DFT results

orthorhombic Mn₂Co₅Sb [Amm2, no. 38]; r2SCAN meta-GGA; formation energy -0.07 eV per atom